Calculated properties

Cu4ZrPd3 (space group Im-3m) was studied in GGA-PBEsol, where its conventional cell volume (Z = 2) equals 220.4 Å³. YAgAl2 (space group R-3m) was studied in r²SCAN, where its conventional cell volume (hexagonal axes) equals 701.6 Å³ and its number of formula units Z equals 9. Within r²SCAN, Ni8Si8HTe8 (space group R3m) is found to have a conventional cell volume (hexagonal axes) of 1494 Å³ and a number of formula units Z of 3. Within r²SCAN+rVV10, ThZrSb (space group P4/nmm) is found to have a conventional cell volume of 161.4 Å³ and a number of formula units Z of 2. Fe2PtPdNi4 (space group Amm2) was studied in PET-OMat-S (machine-learned potential), where its conventional cell volume (Z = 2) equals 198.1 Å³. Within vdW-DF3-opt2, Sr2SeBr2 (space group C2/m) is found to have a conventional cell volume (Z = 2) of 337.0 Å³. ordered Ba0.25Sr0.75O2 (space group Fmmm) was studied in r²SCAN, where its conventional cell volume equals 764.6 Å³, its number of atoms in the cell equals 48 and its volume per atom equals 15.93 Å³. Within SevenNet-l3i5 (machine-learned potential), Sr2SbNbO6 (space group P4/mmm) is found to have a conventional cell volume (Z = 1) of 145.2 Å³ and a volume per atom of 14.52 Å³. Within r²SCAN+rVV10, MoSiO5 (space group P2_1) is found to have a conventional cell volume (56 atoms) of 725.8 Å³. Within SevenNet-0 (machine-learned potential), CuGaAl (space group P4/nmm) is found to have a conventional cell volume (Z = 2) of 97.11 Å³. HfZrTaN3 (space group P-3m1) was studied in GGA-PBE, where its conventional cell volume (12 atoms) equals 138.0 Å³. Within r²SCAN, Y4Ni4Si7 (space group Cmcm) is found to have a conventional cell volume (60 atoms) of 987.6 Å³. C4H4TlI3N2 (space group P-1) was studied in rVV10, where its conventional cell volume equals 565.4 Å³, its number of atoms in the cell equals 28 and its volume per atom equals 20.19 Å³. Within HSE06, Sc6AgAuIn4 (space group I4/mmm) is found to have a conventional cell volume (Z = 2) of 518.6 Å³ and a volume per atom of 21.61 Å³. BaCa2I6 (space group P-31m) was studied in GGA-PBEsol, where its conventional cell volume equals 396.1 Å³ and its number of formula units Z equals 1. LaRhB (space group Cmmm) was studied in r²SCAN, where its conventional cell volume (36 atoms) equals 654.8 Å³ and its volume per atom equals 18.19 Å³. Within r²SCAN+rVV10, BaSnN2 (space group P2_12_12_1) is found to have a conventional cell volume (16 atoms) of 291.4 Å³. Within PET-OMAD-S+D3(BJ) (machine-learned potential), Al2SeS (space group P2_1/m) is found to have a conventional cell volume of 175.3 Å³ and a number of formula units Z of 2. Within PET-OMAD-S (machine-learned potential), anti-Ruddlesden-Popper Ca4P2O is found to have a conventional cell volume (Z = 2) of 295.0 Å³. ScHfGe4 (space group Pm) was studied in BEEF-vdW, where its conventional cell volume equals 110.3 Å³, its number of atoms in the cell equals 6 and its volume per atom equals 18.38 Å³. magnesium methanide (space group Fm-3m) was studied in HSE06, where its conventional cell volume equals 158.4 Å³ and its number of atoms in the cell equals 12. RbKTl2BrCl3 (space group Pm) was studied in LDA, where its conventional cell volume (8 atoms) equals 248.9 Å³ and its volume per atom equals 31.11 Å³. MgCr2C (space group P-3m1) was studied in r²SCAN, where its conventional cell volume equals 53.96 Å³ and its number of formula units Z equals 1. Na2MgSiTe4 (space group I-4) was studied in GGA-PBEsol, where its conventional cell volume equals 526.7 Å³ and its number of atoms in the cell equals 16.